DFT results

[PBE] BiLaO₆Sc₂ (R32, No. 155): cell volume (hexagonal axes, Z = 3) = 404.2 Å³
[EAM (force field)] Ag (Fm-3m): cell volume = 68.42 Å³, number of atoms in the cell = 4
[PBE+U] Fe₄GdGe₂ (Pnnm, No. 58): cell volume (Z = 2) = 210.7 Å³
[PET-OMat-S (machine-learned potential)] As₂Ni₄Zr (P4₂/mnm, No. 136): cell volume = 187.6 Å³, number of atoms in the cell = 14